1. Sn2SSe3 (space group P21/m), sheet, 1 layer: r2SCAN+D3(BJ) cleavage energy 0.3 J/m2
2. Bi3SbSe3Te3 (space group Cm), sheet, 1 layer: PBE+D3(BJ) cleavage energy 0.4 J/m2
3. monoclinic SnPtS2Se2 (space group #12), two-dimensional structure, 3 layers thick: PBE+D3(BJ) cleavage energy 0.4 J/m2
4. monoclinic TiSnS4 (space group #12), two-dimensional structure, 3 layers thick: PBE+D3(BJ) cleavage energy 0.4 J/m2
5. ZnAl2P2I2 (space group Fmm2), sheet, 1 layer: PET-MAD-S 1.6+D3(BJ) (machine-learned potential) cleavage energy 0.3 J/m2
6. hexagonal MoSTe (space group #186), two-dimensional structure, 3 layers thick: DFT-LDA cleavage energy 0.5 J/m2
7. rhombohedral GaS (space group #160), two-dimensional structure, 2 layers thick: PET-OMAD-S+D3(BJ) (machine-learned potential) cleavage energy 0.5 J/m2
8. trigonal TiSSe (space group #156), two-dimensional structure, 3 layers thick: PBE+D3(BJ) cleavage energy 0.6 J/m2